Computed values

CaSrTi2O6 (space group P4mm) was studied in SevenNet-l3i5 (machine-learned potential), where its unit cell volume equals 122.1 Å³, its number of formula units Z equals 1 and its volume per atom equals 12.21 Å³.
Within PBEsol, orthorhombic Ga3Ru8V4Si (space group Pmmm) is found to have a unit cell volume of 209.7 Å³, a number of formula units Z of 1 and a volume per atom of 13.10 Å³.